1. cubic MgZnTl₂F₆ in Fm3̄m: N12 hole mass (harmonic mean over directions) 1.816 m_e
2. rhombohedral CsNbF₆ in R3̄: DFT-r2SCAN field gradient Vzz (Cs) 5.49 ×10²¹ V/m², field gradient's asymmetry (Cs) 0.00, quadrupole coupling size (Cs) 0.455 MHz, highest NQR line (Cs) 0.098 MHz, field gradient Vzz (Nb) -1.72 ×10²¹ V/m², field gradient's asymmetry (Nb) 0.00
3. Ni2SnP in Pnma: DFT-r2SCAN elastic constant (C11) 174 GPa, elastic constant (C12) 132 GPa, elastic constant (C13) 99.9 GPa, elastic constant (C22) 208 GPa, elastic constant (C23) 98.1 GPa, elastic constant (C33) 220 GPa
4. AsOF in P21: rVV10 (remark: without LO-TO splitting) highest zone-center phonon 721 cm-1
5. tetragonal CrCu₃Au₁₂ in P4/mmm: DFT-r2SCAN states at Fermi level with spin-orbit coupling 0.33 per eV per atom
6. rhombohedral BaAu₉Sb₂ in R3̄m: DFT-r2SCAN absorption of a small sphere in water (400 to 700 nm) 20 μm²/μm³, absorption of a small sphere in water (700 to 1350 nm) 4.6 μm²/μm³
7. trigonal ErAgP₂Se₆ in P3̄1c: r2SCAN+rVV10 field gradient Vzz (Ag) -1.60 ×10²¹ V/m², field gradient's asymmetry (Ag) 0.00, field gradient Vzz (P) -0.027 ×10²¹ V/m², field gradient's asymmetry (P) 0.00, field gradient Vzz (Se) 44.5 ×10²¹ V/m², field gradient's asymmetry (Se) 0.13
8. Mg2In5Bi4 in P2/m: r2SCAN+rVV10 formation energy 0.01 eV/atom
9. amorphous Hf0.8Ga0.2O1.9 on GaN: r2SCAN with hybrid band edges (remark: a learned potential made the glass) hole barrier 0.992 eV
10. Ru2MnAl in Fm-3m: DFT-r2SCAN formation energy -0.49 eV/atom
11. CaIr3Si7 in R-3c: DFT-r2SCAN mean Bader charge (Ca) 1.39 e, mean Bader charge (Ir) -1.78 e, mean Bader charge (Si) 0.57 e
12. δ-NbN (100)/orthorhombic BaSiN₂ (010) Schottky contact: r2SCAN+rVV10 with HSE06 band edges (remark: this method failed a lab check: a barrier's change between two metals on one substrate) electron barrier 3.58 eV, hole barrier 0.556 eV